Calculated properties

Task: estimate the r2SCAN+rVV10 result for CICl2F3 (Cmce).
Answer: electron effective mass along [010] 2.1 m_e, effective mass of electrons along the crystallographic c axis 9.2 m_e and electron effective mass along [100] 13 m_e

Task: estimate the r2SCAN+rVV10 result for Br$_{7}$Fr$_{3}$Sn$_{2}$ (I4/mmm, No. 139).
Answer: in-plane electron effective mass m*$_{ab}$ 0.17 m_e and effective mass of electrons along the crystallographic c axis 9.1 m_e

Q: What does r2SCAN give for MgHfNi2Bi2 (I-42d)?
A: The in-plane electron effective mass m*$_{ab}$ is 0.51 m_e and the effective mass of electrons along the crystallographic c axis is 1.3 m_e.

Task: estimate the r2SCAN result for Ag$_{5}$Ba$_{2}$CeS$_{6}$ (C2/m, No. 12).
Answer: m$_{e}$* (12° from [100]) 0.68 m_e, electron effective mass along [010] 1.0 m_e and electron mass 12° off the ab-plane normal 3.3 m_e

Q: What does r2SCAN+rVV10 give for C$_{16}$H$_{16}$N$_{2}$O$_{2}$ (P$\bar{1}$, No. 2)?
A: The effective electron mass along a direction 3° from [010] is 0.72 m_e, the electron effective mass at 11° from [10$\bar{1}$] is 11 m_e and the electron effective mass at 28° from [111] is 17 m_e.

Task: estimate the r2SCAN+rVV10 result for Cl$_{2}$FrH (Immm, No. 71).
Answer: effective mass of electrons along the crystallographic c axis 0.43 m_e, electron effective mass along [100] 0.45 m_e and electron effective mass along [010] 0.45 m_e

Task: estimate the r2SCAN result for CFN$_{2}$Y (P2$_{1}$/m, No. 11).
Answer: electron effective mass along [010] 0.67 m_e, electron effective mass at 6° from [101] 1.6 m_e and electron effective mass at 4° from [10$\bar{1}$] 2.7 m_e

Task: estimate the r2SCAN+U result for ZnAl2VO6 (C2/c).
Answer: electron mass 2° off the c-axis 2.9 m_e, electron effective mass at 2° from the normal to the bc plane 4.7 m_e and electron effective mass along [010] 30 m_e

Q: What does r2SCAN+rVV10 give for AlBaBrCl$_{4}$ (C2/m, No. 12)?
A: The electron effective mass along [010] is 0.44 m_e, the electron mass 5° off the ab-plane normal is 0.57 m_e and the m$_{e}$* (5° from [100]) is 0.65 m_e.

Task: estimate the r2SCAN+rVV10 result for Sr2OIBr (C2/m).
Answer: electron effective mass at 18° from the normal to the bc plane 0.34 m_e, electron effective mass along [010] 0.40 m_e and electron mass 18° off the c-axis 0.41 m_e

Task: estimate the r2SCAN result for Ag$_{2}$VO$_{2}$(PO$_{4}$) (silver vanadium phosphorus oxide) (C2/m, No. 12).
Answer: electron effective mass along [010] 1.9 m_e and electron effective mass along [100] 25 m_e

Task: estimate the r2SCAN+rVV10 result for FNbO$_{3}$Tl$_{2}$ (I4mm, No. 107).
Answer: in-plane electron effective mass m*$_{ab}$ 0.33 m_e